Calculated properties

DFT (r2SCAN) predicts that La2Zn3In3 [Pmmm] has an In 5s electron count per atom (filled states) of 1.3, an occupied In 5s band center relative to the Fermi level of -5.11 eV, an In 5p electron count per atom (filled states) of 2.2 and an occupied In 5p band center relative to the Fermi level of -2.27 eV.
DFT (r2SCAN) gives monoclinic Y$_{6}$SiSe$_{2}$S$_{3}$ [C2/m, monoclinic] an Y 4d electron count per atom (filled states) of 2.1, a Si 3p electron count per atom (filled states) of 3.2, an occupied Si 3p band center relative to the Fermi level of -2.23 eV, a Se 4p electron count per atom (filled states) of 4.6, an occupied Se 4p band center relative to the Fermi level of -4.90 eV and a S 3p electron count per atom (filled states) of 4.7.
r²SCAN+rVV10 predicts that monoclinic C$_{4}$H$_{2}$OS$_{4}$ [P2$_{1}$/c, monoclinic] has a S 3p electron count per atom (filled states) of 3.8 and a mean energy of the filled sulfur 3p states measured from the valence band edge of -4.09 eV.
DFT (r2SCAN) predicts that Sc2Ni3Rh3 [Pmmm] has a Sc 3d electron count per atom (filled states) of 1.9, an occupied Sc 3d band center relative to the Fermi level of -2.48 eV, a Ni 3d electron count per atom (filled states) of 8.8, an occupied Ni 3d band center relative to the Fermi level of -1.74 eV, a Rh 4d electron count per atom (filled states) of 8.4 and an occupied Rh 4d band center relative to the Fermi level of -2.49 eV.
DFT (r2SCAN) predicts that monoclinic Hf$_{2}$Ta$_{3}$Ge$_{4}$ [P2$_{1}$/c, monoclinic] has a Ge 4p electron count per atom (filled states) of 2.9 and an occupied Ge 4p band center relative to the Fermi level of -4.33 eV.
DFT (r2SCAN) predicts that hexagonal Pd$_{7}$B$_{3}$ [P6$_{3}$mc, hexagonal] has a Pd 4d electron count per atom (filled states) of 9.2, an occupied Pd 4d band center relative to the Fermi level of -3.44 eV, a B 2p electron count per atom (filled states) of 2.3 and an occupied B 2p band center relative to the Fermi level of -4.82 eV.
r²SCAN+rVV10 predicts that monoclinic MgCl$_{2}$·2H$_{2}$O [C2/m, monoclinic] has an O 2p electron count per atom (filled states) of 5.1, a mean energy of the filled oxygen 2p states measured from the valence band edge of -3.81 eV, a H 1s electron count per atom (filled states) of 0.3, a mean energy of the filled hydrogen 1s states measured from the valence band edge of -6.61 eV, a Cl 3p electron count per atom (filled states) of 5.7 and a mean energy of the filled chlorine 3p states measured from the valence band edge of -0.94 eV.
DFT (r2SCAN) predicts that hexagonal Ca$_{2}$Mn$_{12}$As$_{7}$ [P$\bar{6}$, hexagonal] has a Mn 3d electron count per atom (filled states) of 5.7, an occupied Mn 3d band center relative to the Fermi level of -3.07 eV, an As 4s electron count per atom (filled states) of 1.7, an occupied As 4s band center relative to the Fermi level of -12.23 eV, an As 4p electron count per atom (filled states) of 4.4 and an occupied As 4p band center relative to the Fermi level of -4.27 eV.
r²SCAN+rVV10 predicts that Sr2(CN2)I2 [C2/m] has a C 2p electron count per atom (filled states) of 1.9, a mean energy of the filled carbon 2p states measured from the valence band edge of -4.47 eV, a N 2p electron count per atom (filled states) of 4.1, a mean energy of the filled nitrogen 2p states measured from the valence band edge of -2.72 eV, an I 5p electron count per atom (filled states) of 5.7 and a mean energy of the filled iodine 5p states measured from the valence band edge of -1.12 eV.
DFT (r2SCAN) gives tetragonal WRu$_{3}$ [I4/mmm, tetragonal] a W 5d electron count per atom (filled states) of 4.7, an occupied W 5d band center relative to the Fermi level of -3.21 eV, a Ru 4d electron count per atom (filled states) of 7.2 and an occupied Ru 4d band center relative to the Fermi level of -2.95 eV.
DFT (r2SCAN) predicts that monoclinic Na$_{2}$Nb$_{3}$F$_{9}$ [C2/m, monoclinic] has a Nb 4d electron count per atom (filled states) of 3.2, a mean energy of the filled niobium 4d states measured from the valence band edge of -3.28 eV, a F 2p electron count per atom (filled states) of 5.6 and a mean energy of the filled fluorine 2p states measured from the valence band edge of -6.47 eV.
DFT (r2SCAN) predicts that Ba5Hf2N6 [P-1] has a Ba 5p electron count per atom (filled states) of 5.9, a mean energy of the filled barium 5p states measured from the valence band edge of -12.28 eV, a Hf 5d electron count per atom (filled states) of 2.5, a mean energy of the filled hafnium 5d states measured from the valence band edge of -1.78 eV, a N 2p electron count per atom (filled states) of 4.5 and a mean energy of the filled nitrogen 2p states measured from the valence band edge of -1.14 eV.
DFT (r2SCAN) predicts that tetragonal BaSr$_{4}$In$_{5}$ [P4/mmm, tetragonal] has a Ba 5p electron count per atom (filled states) of 6.0, an occupied Ba 5p band center relative to the Fermi level of -14.14 eV, an In 5s electron count per atom (filled states) of 1.7, an occupied In 5s band center relative to the Fermi level of -5.13 eV, an In 5p electron count per atom (filled states) of 2.6 and an occupied In 5p band center relative to the Fermi level of -1.23 eV.
r²SCAN+U gives NaPbMoF6 [P-31c] a Pb 6s electron count per atom (filled states) of 1.9, a mean energy of the filled lead 6s states measured from the valence band edge of -5.84 eV, a Pb 6p electron count per atom (filled states) of 0.6, a mean energy of the filled lead 6p states measured from the valence band edge of -5.09 eV, a Mo 4d electron count per atom (filled states) of 3.9 and a mean energy of the filled molybdenum 4d states measured from the valence band edge of -2.48 eV.
DFT (r2SCAN) gives Ce2Zn6Ge3 [P-62m] a Ge 4s electron count per atom (filled states) of 1.5, an occupied Ge 4s band center relative to the Fermi level of -9.28 eV, a Ge 4p electron count per atom (filled states) of 3.6 and an occupied Ge 4p band center relative to the Fermi level of -3.26 eV.
r²SCAN+rVV10 gives C4H3O2N2I [P21] a N 2p electron count per atom (filled states) of 3.5, a mean energy of the filled nitrogen 2p states measured from the valence band edge of -6.03 eV, an I 5p electron count per atom (filled states) of 4.9 and a mean energy of the filled iodine 5p states measured from the valence band edge of -1.69 eV.